DFT results

r²SCAN gives CaLaNiRh [Amm2] an E above hull of 63 meV atom⁻¹, an E_coh per atom of 4.43 eV atom⁻¹, a DOS at the Fermi level of 0.26 per eV per atom, a γ_band of 2.44 mJ/(mol K²) and a density ρ of 6.24 g/cm³.
r2SCAN+rVV10 predicts that BaSc₂Bi₂O [P4/mmm, No. 123] has an E above hull of 24 meV atom⁻¹, an E_coh per atom of 4.88 eV atom⁻¹, a DOS at the Fermi level of 0.15 per eV per atom, a γ_band of 2.10 mJ/(mol K²), a density ρ of 7.09 g/cm³ and a formation energy per atom including spin-orbit coupling of -1.773 eV atom⁻¹.
r²SCAN predicts that Ba₂ZnIn₄Ga₃ [P4̄m2, No. 115] has an E above hull of 25 meV atom⁻¹, an E_coh per atom of 2.84 eV atom⁻¹, a DOS at the Fermi level of 0.29 per eV per atom, a γ_band of 6.9 mJ/(mol K²) and a density ρ of 6.43 g/cm³.
r²SCAN gives TaCoP₂ [Pnma, No. 62] an E above hull of 43 meV atom⁻¹, an E_coh per atom of 5.59 eV atom⁻¹, a DOS at the Fermi level of 0.43 per eV per atom, a γ_band of 4.04 mJ/(mol K²), a density ρ of 9.36 g/cm³ and a formation energy per atom including spin-orbit coupling of -0.720 eV atom⁻¹.
r²SCAN predicts that CeAgAsO [P4/nmm] has an E above hull of 0.0 meV atom⁻¹, an E_coh per atom of 5.01 eV atom⁻¹, a DOS at the Fermi level of 0.22 per eV per atom, a γ_band of 2.04 mJ/(mol K²) and a density ρ of 7.90 g/cm³.
r²SCAN predicts that Sc₂Sn [Cmcm, No. 63] has an E above hull of 95 meV atom⁻¹, an E_coh per atom of 4.35 eV atom⁻¹, a DOS at the Fermi level of 0.69 per eV per atom, a γ_band of 4.86 mJ/(mol K²), a density ρ of 5.06 g/cm³ and a formation energy per atom including spin-orbit coupling of -0.578 eV atom⁻¹.
r²SCAN predicts that TiPtAu [P4/nmm] has an E above hull of 0.0 meV atom⁻¹, an E_coh per atom of 5.38 eV atom⁻¹, a DOS at the Fermi level of 0.41 per eV per atom, a γ_band of 2.88 mJ/(mol K²), a density ρ of 15.04 g/cm³ and a formation energy per atom including spin-orbit coupling of -0.783 eV atom⁻¹.
r²SCAN gives NiBi [Cmcm] an E above hull of 139 meV atom⁻¹, an E_coh per atom of 3.33 eV atom⁻¹, a DOS at the Fermi level of 0.62 per eV per atom, a γ_band of 2.92 mJ/(mol K²), a density ρ of 11.9 g/cm³ and a formation energy per atom including spin-orbit coupling of 0.206 eV atom⁻¹. In the lab, NiBi (P63/mmc) shows a formation enthalpy of -7.8 kJ/mol, or -0.0404 eV/atom.
r²SCAN predicts that Ti3Ta3Ge4 [Amm2] has an E above hull of 0.0 meV atom⁻¹, an E_coh per atom of 5.94 eV atom⁻¹, a DOS at the Fermi level of 0.33 per eV per atom, a γ_band of 7.7 mJ/(mol K²), a density ρ of 10.06 g/cm³ and a formation energy per atom including spin-orbit coupling of -0.597 eV atom⁻¹.
r²SCAN predicts that La₂HfZrP₄ [P2/m, No. 10] has an E above hull of 31 meV atom⁻¹, an E_coh per atom of 5.81 eV atom⁻¹, a DOS at the Fermi level of 0.38 per eV per atom, a γ_band of 7.12 mJ/(mol K²), a density ρ of 6.26 g/cm³ and a formation energy per atom including spin-orbit coupling of -1.630 eV atom⁻¹.
r²SCAN predicts that Ca4LaMg5 [P4/mmm] has an E above hull of 20 meV atom⁻¹, an E_coh per atom of 2.17 eV atom⁻¹, a DOS at the Fermi level of 0.80 per eV per atom, a γ_band of 18.9 mJ/(mol K²) and a density ρ of 2.22 g/cm³.
r²SCAN gives Li2CdSn [F-43m] an E above hull of 0.0 meV atom⁻¹, an E_coh per atom of 2.23 eV atom⁻¹, a DOS at the Fermi level of 0.04 per eV per atom, a γ_band of 0.32 mJ/(mol K²), a density ρ of 5.25 g/cm³ and a formation energy per atom including spin-orbit coupling of -0.363 eV atom⁻¹.